Computed values

- Ca2MgSbO6 [P21/c]: r2SCAN meta-GGA vibrational entropy S_vib at T = 50 K 10 J/(mol K), vibrational entropy S_vib at T = 100 K 48 J/(mol K), vibrational entropy S_vib at T = 200 K 135 J/(mol K), vibrational entropy S_vib at T = 298 K 209 J/(mol K), vibrational entropy S_vib at T = 600 K 363 J/(mol K), vibrational entropy S_vib at T = 1000 K 486 J/(mol K)
- FeP2O7 [No. 11]: r2SCAN+U constant-volume heat capacity (Cv, 50 K) 30 J/(mol K), constant-volume heat capacity (Cv, 100 K) 75 J/(mol K), constant-volume heat capacity (Cv, 200 K) 134 J/(mol K), constant-volume heat capacity (Cv, 298 K) 168 J/(mol K), constant-volume heat capacity (Cv, 600 K) 217 J/(mol K), constant-volume heat capacity (Cv, 1000 K) 236 J/(mol K)
- Ta-Mo compound Ta5Mo [No. 10]: r2SCAN meta-GGA energy above the hull (EAH) 38 meV per atom, energy of cohesion 7.62 eV per atom, density of states at the Fermi level 1.00 per eV per atom, band-structure Sommerfeld coefficient γ_band 14.16 mJ/(mol K²), mass density 15.74 g/cm³, formation energy with SOC -0.051 eV per atom
- a-Mo0.51Si0.49: r2SCAN meta-GGA (remark: a learned potential made the glass) vibrational entropy S_vib at 300 K 3.09 k_B per atom, ZPE 45.6 meV per atom
- gallium oxide Ga2O3 [No. 12]: a learned potential, quasi-harmonic to first order, at constant pressure, on a structure that the potential relaxed and DFT didn't molar heat capacity C_p at 300 K using a machine-learning force field 90.5 J/(mol K); vs observed: Ga2O3 (β, C2/m): heat capacity 92.05 J/(mol K) (300.79 K, corrected for impurities)
- calcium rhodium arsenide CaRh3As2 [No. 12]: r2SCAN meta-GGA energy above the hull (EAH) 21 meV per atom, energy of cohesion 4.84 eV per atom, density of states at the Fermi level 0.38 per eV per atom, band-structure Sommerfeld coefficient γ_band 5.34 mJ/(mol K²), mass density 8.21 g/cm³
- Ca2InSbO6 [No. 14]: r2SCAN meta-GGA constant-volume heat capacity (Cv, 50 K) 26 J/(mol K), constant-volume heat capacity (Cv, 100 K) 82 J/(mol K), constant-volume heat capacity (Cv, 200 K) 158 J/(mol K), constant-volume heat capacity (Cv, 298 K) 196 J/(mol K), constant-volume heat capacity (Cv, 600 K) 233 J/(mol K), constant-volume heat capacity (Cv, 1000 K) 243 J/(mol K)
- titanium niobium phosphide Ti2NbP [No. 63]: PBEsol+DMFT Sommerfeld parameter γ 7.380 mJ/(mol K²)
- Hf2VC3 [P-3m1]: PBEsol+DMFT Sommerfeld parameter γ 6.942 mJ/(mol K²)
- scandium magnesium germanide ScMgGe2 [No. 123]: r2SCAN meta-GGA energy above the hull (EAH) 150 meV per atom, energy of cohesion 3.80 eV per atom, density of states at the Fermi level 0.48 per eV per atom, band-structure Sommerfeld coefficient γ_band 4.56 mJ/(mol K²), mass density 4.84 g/cm³
- scandium ruthenium germanide Sc6Ru5Ge [No. 71]: r2SCAN meta-GGA energy above the hull (EAH) 0.0 meV per atom, energy of cohesion 5.62 eV per atom, density of states at the Fermi level 0.32 per eV per atom, band-structure Sommerfeld coefficient γ_band 9.0 mJ/(mol K²), mass density 7.06 g/cm³
- Zr3PdZn2 [P4mm]: r2SCAN meta-GGA energy above the hull (EAH) 54 meV per atom, energy of cohesion 4.41 eV per atom, density of states at the Fermi level 0.69 per eV per atom, band-structure Sommerfeld coefficient γ_band 9.84 mJ/(mol K²), mass density 7.59 g/cm³
- lanthanum platinum gold antimonide La2Pt3AuSb4 [No. 115]: r2SCAN meta-GGA energy above the hull (EAH) 67 meV per atom, energy of cohesion 4.76 eV per atom, density of states at the Fermi level 0.28 per eV per atom, band-structure Sommerfeld coefficient γ_band 6.5 mJ/(mol K²), mass density 10.95 g/cm³, formation energy with SOC -0.885 eV per atom
- Mo-Ru-Al compound Mo2RuAl [No. 71]: PBEsol+DMFT Sommerfeld parameter γ 4.868 mJ/(mol K²)
- zirconium gold indium nitride Zr4AuInN2 [No. 187]: r2SCAN meta-GGA energy above the hull (EAH) 55 meV per atom, energy of cohesion 5.99 eV per atom, density of states at the Fermi level 0.41 per eV per atom, band-structure Sommerfeld coefficient γ_band 7.68 mJ/(mol K²), mass density 8.60 g/cm³, formation energy with SOC -1.227 eV per atom
- Rh-Pt-Al compound RhPt4Al5 [No. 83], (110) slab, 4.8 Å thin film: PBEsol+DMFT Sommerfeld parameter γ 10.57 mJ/(mol K²)
- V3Fe2 [P4/mmm]: r2SCAN meta-GGA energy above the hull (EAH) 34 meV per atom, energy of cohesion 4.74 eV per atom, density of states at the Fermi level 0.79 per eV per atom, band-structure Sommerfeld coefficient γ_band 9.35 mJ/(mol K²), mass density 6.90 g/cm³
- Sc2O [I41/amd]: r2SCAN meta-GGA energy above the hull (EAH) 0.0 meV per atom, energy of cohesion 5.77 eV per atom, density of states at the Fermi level 0.50 per eV per atom, band-structure Sommerfeld coefficient γ_band 3.57 mJ/(mol K²), mass density 3.78 g/cm³
- Yb-Pt-Al compound YbPtAl [No. 62]: r2SCAN meta-GGA energy above the hull (EAH) 0.0 meV per atom, energy of cohesion 4.93 eV per atom, density of states at the Fermi level 0.93 per eV per atom, band-structure Sommerfeld coefficient γ_band 6.54 mJ/(mol K²), mass density 11.31 g/cm³, formation energy with SOC -1.177 eV per atom
- Ta-Pd compound Ta2Pd [No. 139]: PBEsol+DMFT Sommerfeld parameter γ 7.746 mJ/(mol K²)
- nickel palladium oxide NiPd2O4 [No. 65]: PBEsol+DMFT Sommerfeld parameter γ 42.189 mJ/(mol K²)
- Tm-Ni-Sn compound Tm6Ni2Sn [No. 71]: r2SCAN meta-GGA (remark: 4f levels left out) energy above the hull (EAH) 29 meV per atom, density of states at the Fermi level 0.73 per eV per atom, band-structure Sommerfeld coefficient γ_band 15.57 mJ/(mol K²), mass density 9.61 g/cm³, formation energy with SOC -0.463 eV per atom
- amorphous W61Si17Zr13Ti9: r2SCAN meta-GGA (remark: a learned potential made the glass) vibrational entropy S_vib at 300 K 4.07 k_B per atom, ZPE 33.1 meV per atom
- Pt2CoAl2 [I4/mmm]: PBEsol+DMFT Sommerfeld parameter γ 52.95 mJ/(mol K²)
- AlSiP [R3m]: PET-OMAD-S (machine-learned potential) lowest zone-center optical phonon frequency (negative if imaginary) 85.34 cm^-1, coefficient of linear expansion at 300 K averaged over the three principal axes 3.056 ppm/°C, Grüneisen γ(300 K) 0.459, heat capacity at constant pressure (300 K) 61.74 J/(mol K), entropy at 298.15 K 62.91 J/(mol K)
- MnCoP2 [Pmc21]: r2SCAN, harmonic, at constant volume molar heat capacity at constant volume at 298 K (harmonic, r²SCAN) 85.2 J/(mol K)
- yttrium chromium carbide Y2CrC2 [No. 62], double counting: fixed, bands: pbesol, kelvin: 600: PBEsol+DMFT at 600 K with a fixed double counting share of the density of states projected onto magnetic ions at the poorer gap edge in dynamical mean-field theory (0 if there is no gap or a wide band sets it) 0.00 %, electronic heat capacity coefficient by DMFT 11.0 mJ/(mol K²)
- vanadium selenide V5Se4 [No. 87], in the unit cell of Ta5Se4: PBEsol+DMFT Sommerfeld parameter γ 33.021 mJ/(mol K²)
- a-Si0.51Sr0.34Al0.15O1.58: r2SCAN+rVV10 (remark: a learned potential made the glass) vibrational entropy S_vib at 300 K 2.16 k_B per atom, ZPE 87.1 meV per atom
- Pb2CdTeO6 [No. 15]: r2SCAN meta-GGA vibrational entropy S_vib at T = 50 K 38 J/(mol K), vibrational entropy S_vib at T = 100 K 98 J/(mol K), vibrational entropy S_vib at T = 200 K 197 J/(mol K), vibrational entropy S_vib at T = 298 K 273 J/(mol K), vibrational entropy S_vib at T = 600 K 429 J/(mol K), vibrational entropy S_vib at T = 1000 K 552 J/(mol K)
- V-Mo-Ru compound V3MoRu2 [No. 65]: r2SCAN meta-GGA energy above the hull (EAH) 6 meV per atom, energy of cohesion 5.68 eV per atom, density of states at the Fermi level 0.78 per eV per atom, band-structure Sommerfeld coefficient γ_band 10.98 mJ/(mol K²), mass density 9.16 g/cm³
- Zr3SiO8 [No. 121]: harmonic phonons in HSE06 (as a correction to r2SCAN's) vibrational entropy at 298 K (HSE06) 190 J/(mol K), HSE06 harmonic constant-volume heat capacity C_V at 298 K 210 J/(mol K), upper-to-lower edge frequency ratio of the lowest phonon band gap (HSE06, 1 if no gap) 1.02, maximum HSE06 phonon frequency at Γ (no NAC) 854 cm^-1, minimum phonon frequency ω_min from the HSE06 hybrid functional (negative if imaginary, otherwise 0) 0 cm^-1, lowest HSE06 optical phonon frequency at Γ (negative if imaginary) 128 cm^-1